We ran MPB, on r²SCAN with the gap of HSE06 on trigonal thorium disulphide (ThS2) (space group P-3m1) and found that its shortest wavelength at which a waveguide's dispersion is anomalous is 671 nm.